Compound  Space group  System  Functional  Result
K2BaRhO4  I-4m2  -  r2SCAN  E_form -1.69 eV/atom
KAgSe  P4/nmm  mobile electrons  HSE06+SOC  Seebeck coefficient at 900 K and a carrier concentration of 1e+18 cm⁻³ -436 μV K⁻¹; Seebeck coefficient at 900 K and a carrier concentration of 1e+19 cm⁻³ -245 μV K⁻¹; Seebeck coefficient at 900 K and a carrier concentration of 1e+20 cm⁻³ -92 μV K⁻¹